First-principles data

LuSeF [#129] by r²SCAN => cell volume (6 atoms) 100.8 Å³
CaZnSbH [#166] by HSE => volume of the unit cell (hexagonal axes, 24 atoms) 509.0 Å³
Sc₃Pd₂Zn [#123] by r²SCAN => volume of the unit cell (Z = 1) 108.4 Å³, volume per atom 18.06 Å³
CrNi₅ [#189] by HSE (remark: doubtful) => cell volume V (Z = 1) 70.45 Å³